With r²SCAN+rVV10, we obtain for La2Ag2MgSe5 [C2/m] a volume of the unit cell (Z = 2) of 485.4 Å³ and a volume per atom of 24.27 Å³.
Calculations on NbRuNiAl [#99] with AM05 yield a volume of the unit cell of 55.00 Å³, a number of formula units Z of 1 and a volume per atom of 13.75 Å³.
Calculations on Zr2Mn3Ga [R-3m] with r²SCAN yield a volume of the unit cell (hexagonal axes, 18 atoms) of 302.8 Å³.
Calculations on MgGa2GeO6 [Imma] with r²SCAN yield a volume of the unit cell (80 atoms) of 823.2 Å³.
With MACE-MPA-0 (machine-learned potential), we obtain for Cr<sub>3</sub>FeCo<sub>4</sub> [#139] a volume of the unit cell (Z = 2) of 173.9 Å³ and a volume per atom of 10.87 Å³.
With SevenNet-l3i5 (machine-learned potential), we obtain for Eu<sub>2</sub>H<sub>3</sub>F [#164] a volume of the unit cell of 79.91 Å³ and a number of formula units Z of 1.
Calculations on Zr<sub>4</sub>Ru<sub>5</sub>Ga [#123] with r²SCAN yield a volume of the unit cell of 165.8 Å³ and a number of atoms in the cell of 10.
Calculations on BaAuP [Cmcm] with r²SCAN+rVV10 yield a volume of the unit cell (12 atoms) of 326.8 Å³ and a volume per atom of 27.23 Å³.
With PET-MAD-S 1.6 (machine-learned potential), we obtain for NbC [#194] a volume of the unit cell (4 atoms) of 47.51 Å³.
With Stillinger-Weber (force field), we obtain for CdHgTe<sub>2</sub> [#160] a volume of the unit cell (hexagonal axes) of 812.2 Å³ and a number of formula units Z of 6.
With WC, we obtain for Ba3Zn3SbAs2H3 [R3] a volume of the unit cell (hexagonal axes) of 755.3 Å³ and a number of formula units Z of 3.
With r²SCAN, we obtain for Ti<sub>4</sub>Pd<sub>2</sub>SiGe<sub>3</sub> [#38] a volume of the unit cell of 309.3 Å³ and a number of formula units Z of 2.
Calculations on La(OH)<sub>2</sub>Cl [#11] with r²SCAN yield a volume of the unit cell (Z = 2) of 160.8 Å³ and a volume per atom of 13.40 Å³.
With PET-OMAD-S (machine-learned potential), we obtain for NaNbS<sub>2</sub> [#194] a volume of the unit cell (8 atoms) of 140.3 Å³.
Calculations on rock-salt NaBr with DFT-LDA yield a volume of the unit cell (Z = 4) of 194.1 Å³.
With LAK, we obtain for V<sub>2</sub>SiAs<sub>2</sub>S<sub>2</sub> [#187] a volume of the unit cell of 127.6 Å³, a number of atoms in the cell of 7 and a volume per atom of 18.23 Å³.
With r²SCAN+rVV10, we obtain for Sr<sub>2</sub>Sn<sub>4</sub>Te<sub>2</sub>Se<sub>3</sub>S [#156] a volume of the unit cell of 353.9 Å³ and a number of atoms in the cell of 12.
Calculations on Zr3InH2 [Ama2] with r²SCAN yield a volume of the unit cell (Z = 4) of 385.4 Å³ and a volume per atom of 16.06 Å³.
With r²SCAN+rVV10+SOC, we obtain for Ir2TiAl4 [R-3m] a volume of the unit cell (hexagonal axes, 21 atoms) of 319.9 Å³.
Calculations on MgRu<sub>2</sub>O<sub>6</sub> [#136] with r²SCAN yield a volume of the unit cell of 191.2 Å³ and a number of atoms in the cell of 18.
With MACE-MPA-0+D3(BJ) (machine-learned potential), we obtain for K<sub>2</sub>NaCrH<sub>6</sub> [#225] a volume of the unit cell of 519.7 Å³ and a number of formula units Z of 4.
With r²SCAN, we obtain for NaTl<sub>2</sub>GaF<sub>6</sub> [#225] a volume of the unit cell (40 atoms) of 593.6 Å³ and a volume per atom of 14.84 Å³.
Calculations on YAl<sub>7</sub>N<sub>8</sub> [#8] with r²SCAN yield a volume of the unit cell of 361.0 Å³, a number of atoms in the cell of 32 and a volume per atom of 11.28 Å³.
Calculations on TaV<sub>5</sub>Se<sub>4</sub> [#65] with rVV10 yield a volume of the unit cell (Z = 2) of 352.3 Å³.
Calculations on trigonal Pd2AuTe6 [P-31m, no. 162] with DFT-LDA yield a volume of the unit cell (9 atoms) of 213.4 Å³.
With AM05, we obtain for Cu3AgAl4O8 [R-3m] a volume of the unit cell (hexagonal axes, Z = 3) of 489.4 Å³.
With DFT-LDA, we obtain for MgAu<sub>2</sub>Al [#225] a volume of the unit cell of 257.1 Å³ and a number of atoms in the cell of 16.
Calculations on Zr4NiSn [I422] with r²SCAN yield a volume of the unit cell (12 atoms) of 248.9 Å³.
Calculations on Sc2CoGa [P4/mmm] with r²SCAN+rVV10 yield a volume of the unit cell of 68.52 Å³ and a number of atoms in the cell of 4.
Calculations on AgGeF3 [Pnma] with r²SCAN yield a volume of the unit cell (20 atoms) of 330.2 Å³ and a volume per atom of 16.51 Å³.
Calculations on SrCO3 [Ama2] with r²SCAN yield a volume of the unit cell of 281.4 Å³, a number of formula units Z of 4 and a volume per atom of 14.07 Å³.
With r²SCAN+rVV10, we obtain for C<sub>3</sub>H<sub>8</sub>S<sub>2</sub> [#14] a volume of the unit cell of 523.1 Å³ and a number of formula units Z of 4.